Calculated properties

Formula, Symmetry, Case, Functional, Remark, Result
SrCd2H6, P-31m, -, r2SCAN, -, density 4.142 g/cc; mean distance to the closest neighbouring atom 2.084 angstrom; lattice parameter a 5.313 angstrom; unit-cell edge length c 5.223 angstrom; average nearest-neighbor distance around Cd (CN = 6) 2.040 angstrom
La6FeSn2, P-62m, -, r2SCAN, -, average La Bader charge 0.90 e; average Fe Bader charge -1.60 e; average Sn Bader charge -1.91 e
tetragonal ZnAs2, "P43212, #96", "S_{As} center, site 8b at 0.0 0.98 0.87", r2SCAN with HSE06 band edges, -, no. of unpaired electrons for defect charge +1 0.00; no. of unpaired electrons for defect charge 0 1; no. of unpaired electrons for defect charge -1 0.00
tetragonal BaGaAlTe4, "P4/nbm, #125", "Si_{Ga} center, in the growth that favours it most", r2SCAN+rVV10 with HSE06 band edges, -, formation energy (EF = Eg/2) 0.14 eV
V(110)/rutile-type SnO2(100) interface, -, -, r2SCAN+rVV10, the interface didn't stay intact; this method failed its lab check, ideal work of separation 4.89 J m-2; work of adhesion Wad (at most 2γ_metal) 4.89 J m-2; contact angle (CA) 48 degrees
Rb2AgNbS4, Fddd, -, r2SCAN and r2SCAN+rVV10, -, maximum polar-mode LO frequency ωLO 444 cm-1
trigonal Ba3MgNb2O9, "P-3m1, #164", "V_{Mg}⁰ center, Mg-rich", r2SCAN, -, formation energy before relaxation 10.88 eV; change in net magnetisation 0.0 Bohr magnetons
hexagonal Pd2Si, "P63/mmc, #194", -, r2SCAN, -, density of states within about 0.2 eV of the Fermi energy 0.420 states/eV per atom
monoclinic C7H12O10SZn, "Cc, #9", -, r2SCAN+rVV10, -, electron effective mass along the c axis 4.2 mₑ
cubic Ag2Mg2F7, "Fd-3m, #227", -, r2SCAN, -, magnetic Curie temperature 127 K; mean-field ordering temperature 187 K; paramagnetic Curie–Weiss temperature 187 K; magnon bandwidth 265 meV
ScV0.25P0.75O4, "I41/amd, #141", random solid solution, HSE06, -, calculated SOC-corrected band gap 4.83 eV
NbFeS5, P21/m, "sheet, 2 layers", r2SCAN+rVV10, doubtful: the cell isn't fully relaxed, workfunction 4.92 eV
Tb2Ni2Sn, Immm, -, r2SCAN, -, per-atom electron population of the occupied Tb(5d) states 2.2; mean energy of the filled terbium 5d states measured from the Fermi level -2.36 eV; per-atom electron population of the occupied Ni(3d) states 8.9; mean energy of the filled nickel 3d states measured from the Fermi level -1.89 eV; per-atom electron population of the occupied Sn(5s) states 1.3; mean energy of the filled tin 5s states measured from the Fermi level -8.13 eV
orthorhombic Ba2Ag2Au3, "Cmcm, #63", -, r2SCAN, -, Ag-site Vzz -0.72 ×10²¹ V/m²; EFG asymmetry parameter η at the Ag site 0.41
cuspidine-type Gd4Ga2O9, -, -, r2SCAN, -, "root mean square displacement (RMSD) of O along the crystallographic a axis at 298 K 0.085 angstrom; O rms displacement from equilibrium along b, ⟨u_b²⟩^(1/2), at 298 K 0.084 angstrom; 298 K rms displacement ⟨u_c²⟩^(1/2) of oxygen atoms 0.092 angstrom"
Si0.28125Ge0.71875/Si on Si0.75Ge0.25(001), -, -, HSE06 + spin-orbit coupling, -, CBM of Si relative to Si0.28125Ge0.71875 -0.417 eV; VBM of Si0.28125Ge0.71875 relative to Si 0.628 eV; calculated energy gap of Si0.28125Ge0.71875 0.750 eV; calculated energy gap of Si 0.961 eV